Task: estimate the DFT-r2SCAN result for β-BaZn2As2(101) surface (top layer half a layer of Ba, then Zn).
Answer: surface formation energy 0.61 J/m^2

Q: What does DFT-r2SCAN give for Y17BiIr6O36(001) surface (P1) (remark: may be polar)?
A: The surface formation energy is 1.22 J/m^2.

Task: estimate the DFT-r2SCAN result for Nb4AlC3 MAX phase(10-10) surface.
Answer: surface formation energy 2.11 J/m^2

Q: What does DFT-PBEsol give for Mo4BSi(101) surface (P4/mcc) (film thickness 3.7 Å)?
A: The surface formation energy is 2.78 J/m^2.

Task: estimate the DFT-r2SCAN result for PbGe2O6(20-21) surface (P321) (remark: may be polar).
Answer: surface formation energy 1.31 J/m^2

Task: estimate the DFT-r2SCAN result for CuAuSn(110) surface (F-43m) (film thickness 10.7 Å).
Answer: surface formation energy 0.85 J/m^2

Q: What does DFT-r2SCAN give for ScPtZn(010) surface (Cmcm) (top layer half a layer of Zn, then Pt)?
A: The surface formation energy is 1.51 J/m^2.

Q: What does DFT (LDA) give for Ir4Co5(110) surface (I4/mmm) (film thickness 11.0 Å) (remark: doubtful: it includes the strain energy of another functional's geometry)?
A: The surface formation energy is 3.42 J/m^2.